DFT-r2SCAN gives InGa₄AsSb₄ (Cm) a unit cell volume of 573.7 Å³, a number of formula units Z of 2 and a volume per atom of 28.69 Å³.

r²SCAN+U gives potassium tetrachloromanganate(II) (I2₁2₁2₁) a unit cell volume of 1012 Å³ and a number of formula units Z of 4.

WC gives BaPbIn₂N₂ (Imma) a unit cell volume of 524.0 Å³ and a number of formula units Z of 4.

DFT-r2SCAN gives LaTaB₄ (P6/mmm) a unit cell volume of 66.84 Å³ and a number of atoms in the cell of 6.

r²SCAN+U predicts that LiNp₄O₁₂ (P1̄) has a unit cell volume of 262.6 Å³, a number of atoms in the cell of 17 and a volume per atom of 15.45 Å³.

DFT-PBEsol predicts that RbMgZnBO3Br2 (R3) has a unit cell volume (hexagonal axes, 27 atoms) of 635.5 Å³.

HSE06+D3 gives TlBiO2 (P4mm) a unit cell volume (4 atoms) of 75.12 Å³.

DFT-PBEsol predicts that PbCuF₄ (I4/mcm) has a unit cell volume of 350.4 Å³ and a number of atoms in the cell of 24.

DFT-r2SCAN gives scandium monogermanide (Cmcm) a unit cell volume of 152.5 Å³ and a number of formula units Z of 4.

MACE-MPA-0 (machine-learned potential) gives TiNi₆Ge₆ (P6/mmm) a unit cell volume (Z = 1) of 174.5 Å³ and a volume per atom of 13.43 Å³.

DFT-HSE06 predicts that RbLaSSe (R3m) has a unit cell volume (hexagonal axes) of 389.2 Å³ and a number of formula units Z of 3.

MACE-MPA-0 (machine-learned potential) predicts that TiTaWN₃ (Pm) has a unit cell volume of 121.8 Å³ and a number of atoms in the cell of 12.

PET-OMATPES (a learned potential that was trained on r²SCAN), at its own relaxed structure and not DFT's gives wurtzite cadmium(II) selenide a unit cell volume of 116.0 Å³, a number of formula units Z of 2 and a volume per atom of 29.00 Å³.

r²SCAN+U gives CrP2O7 (P21/c) a unit cell volume (40 atoms) of 488.0 Å³.

PET-OMat-S (machine-learned potential) gives AgMnInSe₃ (P1) a unit cell volume (6 atoms) of 166.3 Å³ and a volume per atom of 27.71 Å³.

r²SCAN+U predicts that KCo₂F₆ (Cm) has a unit cell volume of 250.2 Å³, a number of formula units Z of 2 and a volume per atom of 13.90 Å³.